NdGa2 (space group P6/mmm, no. 191), (0001) surface, terminated by 2 Ga, with Nd beneath by r²SCAN => work function 4.32 eV
ordered Ba2As0.5P0.5 (space group P4/mmm, no. 123), (101) surface, 17.6 Å thin film by WC (remark: doubtful: the pseudopotential, basis or grid may have caused an error) => work function 1.43 eV